When the (001) surface plane of triclinic BaCoO7P2 (P-1) (outermost layer BaO, subsurface PO2, from the bulk band edges) is calculated with HSE, the surface electron affinity (EA) is 1.38 eV.